Computed values

- NiCuAs (P4/nmm): r2SCAN meta-GGA (remark: metallic, and in good metals electrons carry most of the heat) B/G ratio 4.22, P-wave velocity V$_P$ 4.68 km/s, speed of sound (transverse waves) 1.98 km/s, average elastic wave velocity v$_m$ 2.24 km/s, Debye temperature T$_D$ 282 K, minimum lattice thermal conductivity κ$_{min}$ 0.86 W/mK
- monoclinic ordered Mg$_{0.5}$Zn$_{1.5}$Al (#15): r2SCAN meta-GGA (remark: metallic, and in good metals electrons carry most of the heat) B/G ratio 2.90, P-wave velocity V$_P$ 4.80 km/s, speed of sound (transverse waves) 2.33 km/s, average elastic wave velocity v$_m$ 2.62 km/s, Debye temperature T$_D$ 309 K, minimum lattice thermal conductivity κ$_{min}$ 0.83 W/mK
- tetragonal Ag$_2$AuF (#123): r2SCAN meta-GGA (remark: metallic, and in good metals electrons carry most of the heat) B/G ratio 9.23, P-wave velocity V$_P$ 3.35 km/s, speed of sound (transverse waves) 1.03 km/s, average elastic wave velocity v$_m$ 1.18 km/s, Debye temperature T$_D$ 141 K, minimum lattice thermal conductivity κ$_{min}$ 0.49 W/mK
- monoclinic Sc$_3$AsTe$_2$ (#12): r2SCAN meta-GGA (remark: metallic, and in good metals electrons carry most of the heat) B/G ratio 1.62, P-wave velocity V$_P$ 4.94 km/s, speed of sound (transverse waves) 2.87 km/s, average elastic wave velocity v$_m$ 3.19 km/s, Debye temperature T$_D$ 330 K, minimum lattice thermal conductivity κ$_{min}$ 0.72 W/mK
- CaBe2Ge2-type HoIr$_2$Si$_2$: r2SCAN meta-GGA (remark: metallic, and in good metals electrons carry most of the heat) B/G ratio 2.82, P-wave velocity V$_P$ 4.88 km/s, speed of sound (transverse waves) 2.39 km/s, average elastic wave velocity v$_m$ 2.69 km/s, Debye temperature T$_D$ 315 K, minimum lattice thermal conductivity κ$_{min}$ 0.83 W/mK
- tetragonal HfNb$_4$Ir$_5$ (#123): r2SCAN meta-GGA (remark: metallic, and in good metals electrons carry most of the heat) B/G ratio 2.63, P-wave velocity V$_P$ 5.05 km/s, speed of sound (transverse waves) 2.54 km/s, average elastic wave velocity v$_m$ 2.85 km/s, Debye temperature T$_D$ 336 K, minimum lattice thermal conductivity κ$_{min}$ 0.88 W/mK
- FeAsS (P21/c): r2SCAN meta-GGA B/G ratio 1.17, P-wave velocity V$_P$ 7.17 km/s, speed of sound (transverse waves) 4.53 km/s, average elastic wave velocity v$_m$ 4.99 km/s, Debye temperature T$_D$ 613 K, minimum lattice thermal conductivity κ$_{min}$ 1.5 W/mK
- CaCuScTe3 (P21/m): r²SCAN+rVV10 B/G ratio 2.29, P-wave velocity V$_P$ 3.61 km/s, speed of sound (transverse waves) 1.90 km/s, average elastic wave velocity v$_m$ 2.12 km/s, Debye temperature T$_D$ 211 K, minimum lattice thermal conductivity κ$_{min}$ 0.46 W/mK
- orthorhombic HfCoB$_3$ (#63): r2SCAN meta-GGA (remark: metallic, and in good metals electrons carry most of the heat) B/G ratio 1.28, P-wave velocity V$_P$ 7.45 km/s, speed of sound (transverse waves) 4.61 km/s, average elastic wave velocity v$_m$ 5.08 km/s, Debye temperature T$_D$ 726 K, minimum lattice thermal conductivity κ$_{min}$ 2.1 W/mK
- LaZn4Si3 (P4/mmm): r2SCAN meta-GGA (remark: metallic, and in good metals electrons carry most of the heat) B/G ratio 1.72, P-wave velocity V$_P$ 5.23 km/s, speed of sound (transverse waves) 3.00 km/s, average elastic wave velocity v$_m$ 3.33 km/s, Debye temperature T$_D$ 379 K, minimum lattice thermal conductivity κ$_{min}$ 0.91 W/mK
- Y6PdZn (I4/mmm): r2SCAN meta-GGA (remark: metallic, and in good metals electrons carry most of the heat) B/G ratio 1.88, P-wave velocity V$_P$ 4.09 km/s, speed of sound (transverse waves) 2.28 km/s, average elastic wave velocity v$_m$ 2.54 km/s, Debye temperature T$_D$ 249 K, minimum lattice thermal conductivity κ$_{min}$ 0.52 W/mK
- orthorhombic TmCd$_3$ (#63): r2SCAN meta-GGA (remark: metallic, and in good metals electrons carry most of the heat) B/G ratio 2.15, P-wave velocity V$_P$ 3.39 km/s, speed of sound (transverse waves) 1.82 km/s, average elastic wave velocity v$_m$ 2.03 km/s, Debye temperature T$_D$ 213 K, minimum lattice thermal conductivity κ$_{min}$ 0.49 W/mK
- rhombohedral PdTi$_3$S$_6$ (#148): r2SCAN meta-GGA (remark: metallic, and in good metals electrons carry most of the heat) B/G ratio 1.91, P-wave velocity V$_P$ 5.42 km/s, speed of sound (transverse waves) 3.01 km/s, average elastic wave velocity v$_m$ 3.35 km/s, Debye temperature T$_D$ 380 K, minimum lattice thermal conductivity κ$_{min}$ 0.92 W/mK
- orthorhombic FePS (#31): r2SCAN meta-GGA (remark: metallic, and in good metals electrons carry most of the heat) B/G ratio 1.15, P-wave velocity V$_P$ 8.14 km/s, speed of sound (transverse waves) 5.17 km/s, average elastic wave velocity v$_m$ 5.68 km/s, Debye temperature T$_D$ 712 K, minimum lattice thermal conductivity κ$_{min}$ 1.8 W/mK
- cubic Os$_3$Sn$_7$ (#229): r2SCAN meta-GGA (remark: metallic, and in good metals electrons carry most of the heat) B/G ratio 3.57, P-wave velocity V$_P$ 4.06 km/s, speed of sound (transverse waves) 1.83 km/s, average elastic wave velocity v$_m$ 2.07 km/s, Debye temperature T$_D$ 223 K, minimum lattice thermal conductivity κ$_{min}$ 0.57 W/mK
- Rb2TcF6 (P-3m1): r2SCAN meta-GGA B/G ratio 1.93, P-wave velocity V$_P$ 3.41 km/s, speed of sound (transverse waves) 1.89 km/s, average elastic wave velocity v$_m$ 2.10 km/s, Debye temperature T$_D$ 247 K, minimum lattice thermal conductivity κ$_{min}$ 0.62 W/mK
- tetragonal PtCuAu (#107): r2SCAN meta-GGA (remark: metallic, and in good metals electrons carry most of the heat) B/G ratio 4.01, P-wave velocity V$_P$ 3.87 km/s, speed of sound (transverse waves) 1.68 km/s, average elastic wave velocity v$_m$ 1.89 km/s, Debye temperature T$_D$ 230 K, minimum lattice thermal conductivity κ$_{min}$ 0.67 W/mK
- monoclinic Y$_6$PdSe$_2$S$_3$ (#12): r2SCAN meta-GGA (remark: metallic, and in good metals electrons carry most of the heat) B/G ratio 1.89, P-wave velocity V$_P$ 5.13 km/s, speed of sound (transverse waves) 2.86 km/s, average elastic wave velocity v$_m$ 3.18 km/s, Debye temperature T$_D$ 335 K, minimum lattice thermal conductivity κ$_{min}$ 0.75 W/mK
- orthorhombic Y$_2$RhAgGa$_4$ (#38): r2SCAN meta-GGA (remark: metallic, and in good metals electrons carry most of the heat) B/G ratio 1.93, P-wave velocity V$_P$ 4.82 km/s, speed of sound (transverse waves) 2.66 km/s, average elastic wave velocity v$_m$ 2.97 km/s, Debye temperature T$_D$ 334 K, minimum lattice thermal conductivity κ$_{min}$ 0.81 W/mK
- tetragonal Y$_2$ScCBi (#123): r2SCAN meta-GGA (remark: metallic, and in good metals electrons carry most of the heat) B/G ratio 1.52, P-wave velocity V$_P$ 4.90 km/s, speed of sound (transverse waves) 2.90 km/s, average elastic wave velocity v$_m$ 3.21 km/s, Debye temperature T$_D$ 340 K, minimum lattice thermal conductivity κ$_{min}$ 0.75 W/mK
- BiKP2S7 (P21/c, No. 14): r²SCAN+rVV10 B/G ratio 2.02, P-wave velocity V$_P$ 3.53 km/s, speed of sound (transverse waves) 1.93 km/s, average elastic wave velocity v$_m$ 2.15 km/s, Debye temperature T$_D$ 221 K, minimum lattice thermal conductivity κ$_{min}$ 0.49 W/mK
- cubic Sc$_4$NiCu (#216): r2SCAN meta-GGA (remark: metallic, and in good metals electrons carry most of the heat) B/G ratio 3.18, P-wave velocity V$_P$ 5.10 km/s, speed of sound (transverse waves) 2.40 km/s, average elastic wave velocity v$_m$ 2.70 km/s, Debye temperature T$_D$ 301 K, minimum lattice thermal conductivity κ$_{min}$ 0.77 W/mK
- monoclinic SrMnS$_2$ (#14): r2SCAN meta-GGA B/G ratio 3.43, P-wave velocity V$_P$ 4.46 km/s, speed of sound (transverse waves) 2.04 km/s, average elastic wave velocity v$_m$ 2.30 km/s, Debye temperature T$_D$ 240 K, minimum lattice thermal conductivity κ$_{min}$ 0.58 W/mK
- orthorhombic Ba$_2$Sn (#62): r2SCAN meta-GGA B/G ratio 1.89, P-wave velocity V$_P$ 2.74 km/s, speed of sound (transverse waves) 1.53 km/s, average elastic wave velocity v$_m$ 1.70 km/s, Debye temperature T$_D$ 143 K, minimum lattice thermal conductivity κ$_{min}$ 0.26 W/mK